Calculated properties

formula & symmetry & lab value & functional & bulk modulus (K) [GPa] \\
\hline
triclinic Pt2O3F2 & P-1 & - & DFT-r2SCAN & 132 \\
GaZr2(PO4)3 & R-3c & - & DFT-r2SCAN & 121 \\
tetragonal CsAgO & I4/mmm & - & r²SCAN+rVV10 & 26.5 \\
6R-TaS2 & - & - & r²SCAN+rVV10 & 37.9 \\
Pb3Zn3WO6(PO4)2 & P321 & - & DFT-r2SCAN & 84.8 \\
AsPO4 & Pnma & - & r²SCAN+rVV10 & 33.1 \\
tetragonal La2CoRh4P3 & P-4m2 & - & DFT-r2SCAN & 159 \\
Cd2Nb2O7 & Fd-3m & - & DFT-r2SCAN & 166 \\
tetragonal Sr2Ir3PtSn4 & P-4m2 & - & DFT-r2SCAN & 101 \\
tetragonal Sr5Ca4 & I4/mmm & - & DFT-r2SCAN & 14.1 \\
PbCl2-type ThO2 & - & ThO2 (Fm-3m): bulk modulus 195.3 GPa & DFT-r2SCAN & 169 \\
trigonal Ca10(PO4)6S & P-3 & - & DFT-r2SCAN & 88.4 \\